First-principles data

Crystal  Symmetry  Functional  Result
tetragonal AgCo8  I4/mmm  PET-OMat-S (machine-learned potential)  cell volume V (18 atoms) 212.4 Å³
Ta7Au6  R-3m  N12  cell volume V (hexagonal axes, 39 atoms) 683.8 Å³; volume per atom 17.53 Å³
tetragonal Ga2Ti4VTa  I4/mmm  PBEsol  cell volume V 246.9 Å³; number of formula units Z 2; volume per atom 15.43 Å³
triclinic TaGaO4  P1  LDA  cell volume V (Z = 3) 249.9 Å³
monoclinic Cu2GeSTeSe  P21  r2SCAN  cell volume V (Z = 2) 264.5 Å³
AlH3  R-3c  PBE  cell volume V (hexagonal axes, Z = 6) 206.9 Å³
orthorhombic BiPr3Te2  Cmmm  r²SCAN+rVV10  cell volume V 797.3 Å³; number of formula units Z 4
beta-Ni3Sb  -  r2SCAN  cell volume V (Z = 4) 201.8 Å³
orthorhombic Al4GeAs2I2  C2221  r²SCAN+rVV10  cell volume V 991.1 Å³; number of atoms in the cell 36
monoclinic PdMoSe4  P21/c  mBEEF  cell volume V 231.4 Å³; number of formula units Z 2
orthorhombic Zr2TiHfN  Pmmm  optPBE-vdW  cell volume V (5 atoms) 88.07 Å³
cubic perovskite BaLiF3  -  PET-MAD-S 1.6 (machine-learned potential)  cell volume V (Z = 1) 63.15 Å³
orthorhombic Ga3ZnZr3  Cmcm  r2SCAN  cell volume V (28 atoms) 514.4 Å³
tetragonal B2PAs  I-42d  PBEsol  cell volume V (Z = 4) 199.9 Å³
monoclinic PoS2  C2/m  r²SCAN+rVV10  cell volume V (Z = 2) 161.6 Å³
LiSbSe2  R-3m  PBEsol  cell volume V (hexagonal axes) 268.5 Å³; number of atoms in the cell 12; volume per atom 22.38 Å³
tetragonal PtI2  I4/mmm  r2SCAN  cell volume V (Z = 14) 1480 Å³
tetragonal AlAuV2  I4/mmm  PET-MAD-S 1.6 (machine-learned potential)  cell volume V (8 atoms) 114.6 Å³
rhombohedral BiNbLi2O6  R3  PBE  cell volume V (hexagonal axes, 30 atoms) 369.1 Å³
tetragonal Cd2AgNa2O2F3  P4/nmm  r2SCAN  cell volume V 264.4 Å³; number of formula units Z 2
NaNpO4  Cmmm  r²SCAN+U  cell volume V 170.8 Å³; number of formula units Z 2
cubic CoTiH6  F-43m  r2SCAN  cell volume V 209.3 Å³; number of atoms in the cell 32
tetragonal CdAg2GeTe4  I-4  PBEsol  cell volume V 499.5 Å³; number of atoms in the cell 16
tetragonal BiOCl  P4/nmm  LDA  cell volume V 106.3 Å³; number of atoms in the cell 6; volume per atom 17.71 Å³